Formula	Symmetry	Functional	Relative coherence contribution to the lattice thermal conductivity at 300 K (HSE06) [%]	κL anisotropy (max/min) at 300 K from the HSE06 phonon BTE	κL along the lowest-κ direction at 300 K (HSE06, BTE) [W/m·K]	Mean phonon Γ/ω (HSE06, 300 K) [%]	Average lattice thermal conductivity at 300 K from the Boltzmann transport equation (HSE06) [W/m·K]
hexagonal aluminum iodate	P6_3	Boltzmann equation in the hybrid HSE06	14.8	1.07	1.77	2.0	1.81